First-principles data

RuLuO4 (space group P21/c); DFT-r2SCAN; EFG V_zz (Lu): 15.3 ×10²¹ V/m²; (V_xx − V_yy)/V_zz at the Lu site: 0.67; size of the Lu NMR quadrupolar coupling C_Q: 1295 MHz; highest-frequency Lu NQR line: 264 MHz; EFG V_zz (Ru): 2.68 ×10²¹ V/m²; (V_xx − V_yy)/V_zz at the Ru site: 0.53
Y7Pd3 (space group P63mc); DFT-r2SCAN; EFG V_zz (Pd): 12.5 ×10²¹ V/m²; (V_xx − V_yy)/V_zz at the Pd site: 0.11; size of the Pd NMR quadrupolar coupling C_Q: 199 MHz; highest-frequency Pd NQR line: 59.6 MHz
ZnCu2La8 (space group C2/m); DFT-r2SCAN; EFG V_zz (Cu): 4.19 ×10²¹ V/m²; (V_xx − V_yy)/V_zz at the Cu site: 0.68; size of the Cu NMR quadrupolar coupling C_Q: 22.3 MHz; highest-frequency Cu NQR line: 12.0 MHz; EFG V_zz (Zn): -1.66 ×10²¹ V/m²; (V_xx − V_yy)/V_zz at the Zn site: 0.14
Al4La2Ba6O15 (space group P2/c); DFT-r2SCAN; EFG V_zz (La): -11.7 ×10²¹ V/m²; (V_xx − V_yy)/V_zz at the La site: 0.16; size of the La NMR quadrupolar coupling C_Q: 58.1 MHz; highest-frequency La NQR line: 12.4 MHz
ordered NaIn0.5Ga1.5I3 (space group C2/m); r2SCAN+rVV10; EFG V_zz (Na): -0.171 ×10²¹ V/m²; (V_xx − V_yy)/V_zz at the Na site: 0.08; size of the Na NMR quadrupolar coupling C_Q: 0.430 MHz; highest-frequency Na NQR line: 0.215 MHz; EFG V_zz (In): 1.94 ×10²¹ V/m²; (V_xx − V_yy)/V_zz at the In site: 0.52
Pd4Ti5P4 (space group I4/m); DFT-r2SCAN; EFG V_zz (P): 0.87 ×10²¹ V/m²; (V_xx − V_yy)/V_zz at the P site: 0.04
C21H30AgF6Sb (space group R3); r2SCAN+rVV10; EFG V_zz (Ag): 15.5 ×10²¹ V/m²; (V_xx − V_yy)/V_zz at the Ag site: 0.00; EFG V_zz (Sb): -0.27 ×10²¹ V/m²; (V_xx − V_yy)/V_zz at the Sb site: 0.00; size of the Sb NMR quadrupolar coupling C_Q: 3.60 MHz; highest-frequency Sb NQR line: 1.08 MHz
CrYSe3 (space group Pnma); DFT-r2SCAN; EFG V_zz (Y): -3.61 ×10²¹ V/m²; (V_xx − V_yy)/V_zz at the Y site: 0.79; EFG V_zz (Cr): -1.24 ×10²¹ V/m²; (V_xx − V_yy)/V_zz at the Cr site: 0.94; size of the Cr NMR quadrupolar coupling C_Q: 4.51 MHz; highest-frequency Cr NQR line: 2.57 MHz
RbI3 (rubidium triiodide) (space group Pnma); r2SCAN+rVV10; EFG V_zz (Rb): -0.82 ×10²¹ V/m²; (V_xx − V_yy)/V_zz at the Rb site: 0.16; size of the Rb NMR quadrupolar coupling C_Q: 2.66 MHz; highest-frequency Rb NQR line: 1.33 MHz
FeZrSc2 (space group Imm2); DFT-r2SCAN; EFG V_zz (Zr): 6.56 ×10²¹ V/m²; (V_xx − V_yy)/V_zz at the Zr site: 0.50; size of the Zr NMR quadrupolar coupling C_Q: 27.9 MHz; highest-frequency Zr NQR line: 8.02 MHz; EFG V_zz (Fe): -4.17 ×10²¹ V/m²; (V_xx − V_yy)/V_zz at the Fe site: 0.52
IrRbH2Cl8 (space group P-1); r2SCAN+rVV10; EFG V_zz (Rb): 0.52 ×10²¹ V/m²; (V_xx − V_yy)/V_zz at the Rb site: 0.27; size of the Rb NMR quadrupolar coupling C_Q: 1.66 MHz; highest-frequency Rb NQR line: 0.842 MHz; EFG V_zz (H): 1.94 ×10²¹ V/m²; (V_xx − V_yy)/V_zz at the H site: 0.02
Ni2PtF8 (space group C2/m); r2SCAN+U; EFG V_zz (Ni): 2.87 ×10²¹ V/m²; (V_xx − V_yy)/V_zz at the Ni site: 0.99; size of the Ni NMR quadrupolar coupling C_Q: 11.2 MHz; highest-frequency Ni NQR line: 6.47 MHz